DFT results

| formula | space group | theory | remark | total spin moment [μB/formula unit] |
|---|---|---|---|---|
| hexagonal LiAgNi2O4 | P63/mmc, #194 | r2SCAN | another spin order may be lower | 2.0 |
| calcite-type FeBO3 | - | PBEsol | not the ground state | 4.58 |
| tetragonal LiFeO2 | P41212, #92 | PBE | - | 0.00 |
| V2W | P-3m1 | r2SCAN | the magnetic order is undecided | 0.38 |
| triclinic SnTe2S8O18F6 | P-1, #2 | HSE06+D3 | - | 0.00 |
| tetragonal Zr4RhCu | P4/mmm, #123 | r2SCAN | - | 0.00 |
| monoclinic Rb2Sn3Br8 | C2/m, #12 | r²SCAN+rVV10 | - | 0.00 |
| rhombohedral Fe2Sc3InS8 | R-3m, #166 | PBE | another spin order may be lower | 8.00 |